Simulation summary

At the HSE06 level, the point defect Ge(Ga) in zincblende gallium arsenide (remark: further charges may be stable) shows a (0/1+) defect level below the bottom of the conduction band of 0.00 eV. When GaAs (F-43m) is measured, the defect level below the conduction band is 0.006 eV (for Ge, simple donor).
According to HSE06, the point defect Kᵢ in rutile tin dioxide (P4₂/mnm, #136) has a (0/1+) defect level below the bottom of the conduction band of 0.03 eV.